Computed values

According to r2SCAN meta-GGA, MgNNi [P-6m2] has a mass per unit volume of 3.95 g cm⁻³, an E<sub>hull</sub> (compound itself excluded from the hull) of 109 meV/atom and a cohesion energy of 4.12 eV/atom.
According to DFT-LDA, PdCd2 [Pnma] has a mass per unit volume of 10.79 g cm⁻³ and a N(E<sub>F</sub>) of 0.24 per eV per atom.
According to r2SCAN meta-GGA, BaPuF6 [C2] has a mass per unit volume of 7.20 g cm⁻³ and a cohesion energy of 5.36 eV/atom.
When CdSe (cadmoselite, wurtzite type, P63mc) is measured, the density is 5.66 g/cm³ (X-ray density). At the r2SCAN meta-GGA level, CdSe [P6<sub>3</sub>/mmc] shows a mass per unit volume of 6.806 g cm⁻³, a mean nearest-neighbor separation of 2.858 Å, a unit cell dimension a of 4.022 Å, a c of 6.667 Å and a shortest interatomic distance involving Cd of 2.858 Å.
At the r2SCAN meta-GGA level, CoCuF<sub>6</sub>Rb [C2/c] shows a mass per unit volume of 4.02 g cm⁻³, an E<sub>hull</sub> (compound itself excluded from the hull) of -2 meV/atom and a cohesion energy of 3.94 eV/atom.
According to r2SCAN meta-GGA, NiMnF6 [R-3] has a mass per unit volume of 4.14 g cm⁻³, an E<sub>hull</sub> (compound itself excluded from the hull) of -83 meV/atom and a cohesion energy of 4.17 eV/atom.
At the r2SCAN meta-GGA level, Li<sub>2</sub>PtSb [F-43m] shows a mass per unit volume of 8.75 g cm⁻³, an E<sub>hull</sub> (compound itself excluded from the hull) of -20 meV/atom, a cohesion energy of 3.58 eV/atom and a N(E<sub>F</sub>) of 0.30 per eV per atom.
According to r2SCAN+rVV10, TaF3 [P-62m] has a mass per unit volume of 7.13 g cm⁻³, an E<sub>hull</sub> (compound itself excluded from the hull) of 573 meV/atom and a cohesion energy of 5.33 eV/atom.
At the r2SCAN meta-GGA level, spinel Fe<sub>2</sub>O<sub>4</sub>V shows a mass per unit volume of 5.08 g cm⁻³, an E<sub>hull</sub> (compound itself excluded from the hull) of 63 meV/atom, a cohesion energy of 5.54 eV/atom and a N(E<sub>F</sub>) of 0.33 per eV per atom.
According to r2SCAN meta-GGA, CdNa<sub>2</sub>S<sub>2</sub> [C2/c] has a mass per unit volume of 3.05 g cm⁻³ and a cohesion energy of 2.91 eV/atom.
At the r2SCAN meta-GGA level, BHf<sub>2</sub>Ir<sub>4</sub>Os<sub>2</sub> [P4/mmm] shows a mass per unit volume of 19.35 g cm⁻³, an E<sub>hull</sub> (compound itself excluded from the hull) of 13 meV/atom, a cohesion energy of 7.82 eV/atom and a N(E<sub>F</sub>) of 0.31 per eV per atom.
At the r2SCAN meta-GGA level, Sr4MnTe5 [R-3m] shows a mass per unit volume of 4.95 g cm⁻³, an E<sub>hull</sub> (compound itself excluded from the hull) of 59 meV/atom and a cohesion energy of 3.87 eV/atom.
According to r2SCAN meta-GGA, Mn<sub>2</sub>MoO<sub>6</sub>Sc [P1] has a mass per unit volume of 5.08 g cm⁻³, an E<sub>hull</sub> (compound itself excluded from the hull) of 99 meV/atom and a cohesion energy of 5.76 eV/atom.
At the HSEsol level, Se<sub>3</sub>TaTl [Cmc2<sub>1</sub>] shows a mass per unit volume of 7.85 g cm⁻³.
At the r2SCAN+rVV10 level, CsNa<sub>2</sub>NbSe<sub>4</sub> [I-42m] shows a mass per unit volume of 3.76 g cm⁻³, an E<sub>hull</sub> (compound itself excluded from the hull) of 30 meV/atom and a cohesion energy of 3.78 eV/atom.
At the r2SCAN+U level, AcO<sub>3</sub>Ti [R-3m] shows a mass per unit volume of 8.23 g cm⁻³ and an E<sub>hull</sub> (compound itself excluded from the hull) of 39 meV/atom.
According to r2SCAN meta-GGA, GeIrNa<sub>2</sub>O<sub>6</sub> [P2<sub>1</sub>/c] has a mass per unit volume of 6.60 g cm⁻³ and a cohesion energy of 4.39 eV/atom.
According to r2SCAN meta-GGA, In<sub>4</sub>Rh<sub>2</sub>Zr<sub>5</sub> [Pbam] has a mass per unit volume of 8.23 g cm⁻³, an E<sub>hull</sub> (compound itself excluded from the hull) of -37 meV/atom, a cohesion energy of 5.09 eV/atom and a N(E<sub>F</sub>) of 0.27 per eV per atom.
At the r2SCAN meta-GGA level, Mn6ZnGaC2 [Fm-3m] shows a mass per unit volume of 6.46 g cm⁻³, an E<sub>hull</sub> (compound itself excluded from the hull) of -25 meV/atom, a cohesion energy of 4.05 eV/atom and a N(E<sub>F</sub>) of 0.26 per eV per atom.
At the r2SCAN meta-GGA level, CsIn2F7 [Cmmm] shows a mass per unit volume of 5.19 g cm⁻³, an E<sub>hull</sub> (compound itself excluded from the hull) of 2 meV/atom and a cohesion energy of 4.07 eV/atom.
According to r2SCAN+rVV10, H<sub>6</sub>OsSr<sub>2</sub> [Fm-3m] has a mass per unit volume of 5.67 g cm⁻³, an E<sub>hull</sub> (compound itself excluded from the hull) of -184 meV/atom and a cohesion energy of 3.62 eV/atom.
According to r2SCAN+rVV10, BrFSn [Pmn2<sub>1</sub>] has a mass per unit volume of 5.33 g cm⁻³ and a cohesion energy of 3.58 eV/atom.
Measurements on LiSrH3 (Pm-3m) find a density of 2.877 g/cm³ (perovskite, X-ray powder diffraction). According to r2SCAN meta-GGA, inverse perovskite LiSrH3 [Pm-3m] has a mass per unit volume of 2.96 g cm⁻³, an E<sub>hull</sub> (compound itself excluded from the hull) of -23 meV/atom and a cohesion energy of 2.68 eV/atom.
According to r2SCAN meta-GGA, MoRuSn<sub>4</sub> [P4/nbm] has a mass per unit volume of 9.18 g cm⁻³, an E<sub>hull</sub> (compound itself excluded from the hull) of 148 meV/atom, a cohesion energy of 4.11 eV/atom and a N(E<sub>F</sub>) of 0.77 per eV per atom.